First-principles data

We ran PBEsol on monoclinic yttrium indium oxide (YIn5O9) (#8) and found that its unit cell volume (Z = 2) is 375.3 Å³.

When RbLa7Al4Si4As2Te2 (R-3m) is calculated with r2SCAN+rVV10, the unit cell volume (hexagonal axes, 60 atoms) is 1630 Å³.

We ran LDA on hexagonal BN (#187) and found that its unit cell volume (Z = 2) is 34.86 Å³.

We ran r2SCAN+rVV10 on C16H19BrO3S (P-1) and found that its unit cell volume is 733.6 Å³, its number of atoms in the cell is 80 and its volume per atom is 9.170 Å³.

When VRuAgZn (F-43m) is calculated with HSEsol, the unit cell volume is 227.2 Å³, the number of formula units Z is 4 and the volume per atom is 14.20 Å³.

When quartz (SiO2) (#154) is calculated with MACE-MPA-0 (machine-learned potential), the unit cell volume (Z = 3) is 120.4 Å³ and the volume per atom is 13.38 Å³.

When orthorhombic Zr4SiC2 (#63) is calculated with r²SCAN, the unit cell volume (Z = 4) is 453.3 Å³.

When tetragonal Al2SbAs (#123) is calculated with rev-vdW-DF2, the unit cell volume is 85.28 Å³ and the number of formula units Z is 1.

We ran r2SCAN+SOC on hexagonal GeSi3 (#187) and found that its unit cell volume is 165.7 Å³, its number of formula units Z is 2 and its volume per atom is 20.71 Å³.

When orthorhombic ordered Ga0.5Al0.5Sb0.75As0.25 (#42) is calculated with PET-OMat-S (machine-learned potential), the unit cell volume (32 atoms) is 909.8 Å³.

We ran r²SCAN on trigonal rubidium zirconium nitride (RbZr2N3) (#164) and found that its unit cell volume (Z = 1) is 89.10 Å³.

When hexagonal SnWS2Se2 (#187) is calculated with PBE+D3(BJ), the unit cell volume (6 atoms) is 124.5 Å³.

We ran r2SCAN+rVV10 on orthorhombic cesium hafnium telluride (Cs2HfTe3) (#63) and found that its unit cell volume is 1051 Å³, its number of formula units Z is 4 and its volume per atom is 43.79 Å³.

We ran rev-vdW-DF2 on cubic PbHfO3 (#221) and found that its unit cell volume (Z = 1) is 70.32 Å³.

When Hg6Se2Te3S (C2) is calculated with PBEsol (remark: doubtful), the unit cell volume (Z = 2) is 637.8 Å³.

We ran PBEsol on rhombohedral In5Ga2P3Sb4 (#160) and found that its unit cell volume (hexagonal axes, 42 atoms) is 1217 Å³ and its volume per atom is 28.97 Å³.

We ran r²SCAN on tetragonal thallium copper fluoride (TlCuF3) (#140) and found that its unit cell volume (Z = 4) is 287.8 Å³.

We ran r²SCAN on La3RuIn (P63/mmc) and found that its unit cell volume is 301.4 Å³, its number of formula units Z is 2 and its volume per atom is 30.14 Å³.

We ran PBE+D3(BJ) on rhombohedral Hg2PF (#160) and found that its unit cell volume (hexagonal axes, Z = 3) is 287.1 Å³.

We ran PET-OMAD-S (machine-learned potential) on LiZrPdIn (F-43m) and found that its unit cell volume is 271.1 Å³ and its number of formula units Z is 4.

We ran r²SCAN on orthorhombic MgCdGeSe4 (#74) and found that its unit cell volume is 683.2 Å³ and its number of atoms in the cell is 28.

When trigonal zirconium chromium aluminum carbide (Zr3CrAl2C2) (#156) is calculated with PET-OMat-S (machine-learned potential), the unit cell volume is 126.6 Å³ and the number of formula units Z is 1.

When orthorhombic cerium iridium platinum silicide (Ce2IrPt4Si3) (#72) is calculated with r²SCAN, the unit cell volume is 721.6 Å³ and the number of formula units Z is 4.

We ran PET-OMat-S (machine-learned potential) on A15 Ti3Ir and found that its unit cell volume (Z = 2) is 126.0 Å³ and its volume per atom is 15.75 Å³.

When orthorhombic cesium rubidium molybdenum selenide (CsRbMoSe4) (#62) is calculated with r2SCAN+rVV10, the unit cell volume is 953.1 Å³ and the number of formula units Z is 4.

When orthorhombic lanthanum osmium iridium silicide (LaOsIrSi) (#63) is calculated with r²SCAN, the unit cell volume (16 atoms) is 308.2 Å³ and the volume per atom is 19.26 Å³.

We ran r²SCAN on tetragonal strontium chromium ruthenium oxide (Sr4Cr2Ru2O11) (#107) and found that its unit cell volume (38 atoms) is 475.4 Å³ and its volume per atom is 12.51 Å³.

We ran r2SCAN+rVV10 on CBr4 phase II and found that its unit cell volume (160 atoms) is 4665 Å³.

When triclinic ordered Sn0.5Si0.5F3 (#1) is calculated with r²SCAN, the unit cell volume is 108.6 Å³, the number of atoms in the cell is 8 and the volume per atom is 13.57 Å³.

We ran rev-vdW-DF2 on rhombohedral SnGe4STe4 (#160) and found that its unit cell volume (hexagonal axes) is 812.2 Å³ and its number of formula units Z is 3.

We ran LDA on orthorhombic CsOH (#36) and found that its unit cell volume (12 atoms) is 194.3 Å³.

When tetragonal neodymium antimonide (NdSb) (#139) is calculated with PBEsol, the unit cell volume is 125.8 Å³ and the number of formula units Z is 2.